Calculated properties

r²SCAN predicts that CrB-type ThPt has a shear modulus of 27.1 GPa, a modulus of elasticity in tension of 76.1 GPa, a Poisson ratio of 0.40, a ρ of 14.4 g/cm3, a bulk modulus of elasticity of 129 GPa and an A^U of 1.5.
r2SCAN+rVV10 predicts that Sr3B2N4 (Pm-3m) has a shear modulus of 39 GPa and a modulus of elasticity in tension of 100 GPa.